crystal  symmetry  theory  remark  result
Nb-Al-Co-Mo compound Nb8AlCo3Mo4  No. 221  r2SCAN  -  cell volume V (Z = 1) 255.5 Å³
VFeF6 (vanadium iron fluoride)  No. 148  PBEsol  -  volume of the conventional unit cell (hexagonal axes) 329.1 Å³; number of atoms in the cell 24; volume per atom 13.71 Å³
SnGe4Si7  No. 156  r2SCAN+SOC  -  unit cell volume (Z = 1) 264.3 Å³
LiBi(BO3)2  No. 148  r2SCAN  -  unit cell volume (hexagonal axes, 30 atoms) 305.7 Å³
erbium monosilicide  No. 63  PBE0  -  unit cell volume (Z = 4) 165.7 Å³
LuAu2  I4/mmm  optB86b-vdW  -  unit cell volume 118.3 Å³; number of atoms in the cell 6
rock-salt BaS  Fm-3m  PBE  -  cell volume V 265.5 Å³; number of formula units Z 4
Sr2OCl2  No. 72  r2SCAN  -  unit-cell volume 499.0 Å³; number of formula units Z 4
Sr2PoS  P4/mmm  optB88-vdW  -  cell volume (4 atoms) 136.6 Å³; volume per atom 34.16 Å³
Cd2SSe  P3m1  PBEsol  -  unit cell volume 317.9 Å³; number of formula units Z 3; volume per atom 26.49 Å³
Mn-Fe-Al compound MnFe5Al4  No. 123  LDA  doubtful  unit-cell volume (Z = 1) 109.0 Å³; volume per atom 10.90 Å³
WMo3Se8 (tungsten molybdenum selenide)  No. 187  r2SCAN+rVV10  -  unit-cell volume 247.8 Å³; number of formula units Z 1
Ba2SnTiO6 (barium tin titanium oxide)  No. 225  r2SCAN  -  volume of the conventional unit cell 537.8 Å³; number of atoms in the cell 40
scandium orthotantalate  No. 115  LDA  -  unit-cell volume 60.87 Å³; number of formula units Z 1; volume per atom 10.15 Å³
C6H18Si2Po  No. 15  r2SCAN+rVV10  -  volume of the conventional unit cell (Z = 4) 1182 Å³
Cs3Sm2BiTe6  C2/m  r2SCAN+rVV10  -  cell volume (Z = 2) 967.2 Å³